FeMn2O6 [#1]
functional: r2SCAN+U
density: 4.87 g/cm^3

NbO8Ti2V [#21]
functional: DFT-PBE
remark: doubtful: it includes the strain energy of another functional's geometry
formation energy from the elements: -2.76 eV atom⁻¹